Simulation summary

Cd3ZnSe4 (R3m) by PBEsol (remark: without LO-TO splitting) => ω_max(Γ) 220 cm-1
CeSe2Br2 (C2/m) by r2SCAN+rVV10 (remark: without LO-TO splitting) => ω_max(Γ) 313 cm-1
TiOs2Sn (Fm-3m) by PBEsol (remark: without LO-TO splitting) => ω_max(Γ) 221 cm-1
Cu3VSeS3 (R3m) by r²SCAN (remark: without LO-TO splitting) => ω_max(Γ) 446 cm-1
AlTaO4 (Cmmm) by r²SCAN (remark: without LO-TO splitting) => ω_max(Γ) 860 cm-1
Ba5Ti2N6 (P-1) by r²SCAN (remark: without LO-TO splitting) => ω_max(Γ) 779 cm-1
SnHg2Zn2S5 (C222_1) by PET-OMAD-S (machine-learned potential) (remark: without LO-TO splitting) => ω_max(Γ) 311 cm-1
cubic V3Si by HISS (remark: without LO-TO splitting) => ω_max(Γ) 366 cm-1
InPbS3 (P-31m) by HSE06+D3(BJ) (remark: without LO-TO splitting) => ω_max(Γ) 343 cm-1
YAu2InAl (P4/nmm) by SevenNet-l3i5 (machine-learned potential) (remark: without LO-TO splitting) => ω_max(Γ) 261 cm-1
Sr6SnPbNF (F-43m) by r²SCAN (remark: without LO-TO splitting) => ω_max(Γ) 379 cm-1
Na2InGaTe4 (I-42m) by PET-OMAD-S (machine-learned potential) (remark: without LO-TO splitting) => ω_max(Γ) 217 cm-1
Sc3CoPt2 (P4/mmm) by HSE06 (remark: without LO-TO splitting) => ω_max(Γ) 270 cm-1
NbMo2Si6 (C222) by PBEsol (remark: without LO-TO splitting) => ω_max(Γ) 424 cm-1
IrNi7Ge4 (P-3m1) by SevenNet-0 (machine-learned potential) (remark: without LO-TO splitting) => ω_max(Γ) 257 cm-1
In3Al2P2Sb3 (R3m), +3% biaxial strain in the (0001) plane, other dimensions held by PBEsol (remark: without LO-TO splitting) => ω_max(Γ) 400 cm-1